formula, space group, system, method, remark, defect formation enthalpy ΔH_f [eV]
trigonal MnPbTeO6, No. 149, "neutral fluorine interstitial (F_i), 27-atom cell, from the pure elements", GGA-PBEsol, not the ground state, 0.03
orthorhombic Mg2OS, No. 59, "neutral native sulfur interstitial (S_i), 32-atom cell, from the pure elements", r²SCAN, -, 2.64
Mg2Zn3S4Se, Imm2, "neutral S vacancy (site 4 of 4), 30-atom cell, from the pure elements", HSE, doubtful: it includes the strain energy of another functional's geometry, 3.95
Nb3WAl2C2, P3m1, "neutral Al vacancy (next to 6 Al and 6 Nb), 32-atom cell, from the pure elements", TM, doubtful: it includes the strain energy of another functional's geometry, 3.47
Ti8C3N5, P-1, "neutral N vacancy (site 1 of 3), 32-atom cell, from the pure elements", GGA-PBEsol, -, 2.91